At the DD-RSH-CAM with spin-orbit coupling level, ordered Ge0.5Si0.5As (Cm) shows a calculated energy gap of 1.55 eV. At the r2SCAN+rVV10 level, Tl2AuSbBr6 (P1) shows a zz component of the Sb electric-field-gradient tensor in its principal axis system of 1.70 ×10²¹ V/m², an asymmetry parameter η of the Sb EFG tensor of 0.84, a modulus of the antimony nuclear quadrupole coupling e²Qq/h of 22.4 MHz and a highest NQR transition frequency for Sb of 6.07 MHz. According to r2SCAN+SOC, a tungsten dopant on a zirconium site in ZrRhZnIn (F-43m) (1 in 8) has an energy of substitution of 2.49 eV. According to r²SCAN, La3(SeO3)4F (P6_3mc) (remark: has imaginary modes) has an electronic part of the relative permittivity (ε_el) of 2.96, an ionic dielectric constant of 4.89, a refraction index of 1.72, a birefringence Δn of 0.014, a normal-incidence reflectance below the band gap of 0.070 and an electronic polarizability α_e of 34.6 Å³ per formula unit. According to r2SCAN+rVV10 with HSE06 band edges, a carbon dopant on an arsenic site in LiBaAs (P-6m2) has an unpaired electron count at charge +3 of 2, an unpaired electron count at charge +1 of 2, an unpaired electron count at charge 0 of 1 and an unpaired electron count at charge -1 of 0.00. According to r2SCAN+rVV10 with HSE06 band edges, a vanadium dopant on a hafnium site in Tl2HfSe3 (P2_1/m) (in the growth that favours it most) (remark: further charges may be stable) has a defect formation enthalpy with the Fermi energy at midgap of -0.05 eV. At the r2SCAN with HSE06 band edges level, interstitial Ba in BaTi4O9 (Pmmn) (remark: further charges may be stable) shows a ZPL for capture of a valence-band hole (initial charge state +1) of 3.90 eV, a reorganization energy for hole capture by the q = +1 defect of 0.71 eV, an average phonon energy ⟨ħω⟩ for hole trapping at a defect of charge +1 of 89 meV, a lower limit of the Huang-Rhys parameter for hole capture at q = +1 of 8.0, a classical nonradiative hole-trapping barrier (defect charge +1 before capture) of 3.62 eV and an emission maximum assuming radiative hole capture by a center of charge +1 of 3.20 eV. According to HSE06, a tetragonal CuGaTe2(110)/cubic CdS(110) stack (remark: this method missed its lab check) has a conduction band offset (film relative to the substrate) of 0.85 eV. According to r2SCAN+rVV10, Pa-3 PtAs2(100) on Fm-3m PbS(100) has an interfacial work of separation of 1.02 J m⁻², a shortest interatomic distance across the interface of 2.28 Å and an interface dipole of 1.21 eV. At the r²SCAN level, BaCaAg2 (P4/mmm) shows an Ag–Ag nearest-neighbor distance of 3.05 Å, a minimum Ca–Ag interatomic distance of 3.16 Å and a minimum Ba–Ag interatomic distance of 3.59 Å. According to HSE06, CsYbS2 (P63/mmc) (remark: doubtful: two programs disagree under PBEsol; 4f levels left out) has a calculated energy gap of 3.13 eV. At the r²SCAN level, V-phase Mg2Cu6Al5 shows a reflectance trough wavelength of 650 nm and a reflectance R(λ_dip) of 59 %. At the r2SCAN+rVV10 level, Na2LiNp3Se6 (C2/m) shows a cohesive energy (E_coh) of 4.62 eV per atom, a ρ of 6.62 g/cm3 and a formation enthalpy with spin-orbit coupling of -1.669 eV per atom. At the r²SCAN level, Y4Ni3Pd (Pm) shows a spectral extent of optical hyperbolicity of 0.00 eV and an average interband ε₂ between 800 and 2500 nm of 38. At the r2SCAN+U level, Sr9Ni7O21 (R-3c) (at 300 K) shows a lattice thermal conductivity κ_L of an individual 100 nm crystallite along the a axis of 1.1 W m⁻¹ K⁻¹, a lattice thermal conductivity along the b axis within a single 100 nm grain of 1.1 W m⁻¹ K⁻¹ and a single-grain lattice thermal conductivity κ_l (c axis, 100 nm grain) of 1.6 W m⁻¹ K⁻¹. According to r2SCAN with HSE06 band edges, Ge on N's site in Ge3N4 (P31c) (site 6c at 0.0 0.68 0.04) (remark: further charges may be stable) has a (3+/+) CTL above the VBM of 1.54 eV, a (3+/+) CTL below the CBM of 2.25 eV, a (+/-) CTL above the VBM of 2.11 eV and a (+/-) CTL below the CBM of 1.68 eV.